DFT results

Q: What does r2SCAN+rVV10 give for amorphous AgSbSe (atomic ratio Ag:Sb:Se = 7:25:68) (remark: a learned potential made the glass)?
A: The vibrational entropy at room temperature is 5.47 k_B per atom and the energy of zero-point motion is 21.7 meV per atom.

Task: estimate the r2SCAN+rVV10 result for amorphous Si55Y36Ca9 oxynitride with 53% N (remark: a learned potential made the glass).
Answer: vibrational entropy at room temperature 1.90 k_B per atom and energy of zero-point motion 88.0 meV per atom